Computed values

The (10-14) surface of BaSrSeS (R3m) (ending in BaSrSeS over BaSrSeS, from the bulk band edges) was studied in r²SCAN+rVV10, where its E_vac − E_VBM equals 4.65 eV.

A (110) slab of Ca2Ti2SnO8 (C2/m, #12) (5.3 Å thin film) was studied in vdW-DF2, where its E_vac − E_VBM equals 7.39 eV.